{"formula": "YZrSbO6", "sg": "P-31c", "xc": "r2SCAN meta-GGA", "bulk modulus [GPa]": 153}
{"formula": "ZnAlMoO4", "sg": "Cmcm", "xc": "r2SCAN+U", "electron density of states mass [m_e]": 0.39, "effective density of conduction states at 300 K [per cm³]": 6.1e+18, "distance to the next conduction band of its spin [eV]": 1.53, "hole mass [m_e]": 4.3, "hole density of states mass [m_e]": 4.7, "effective density of valence states at 300 K [per cm³]": 2.5e+20}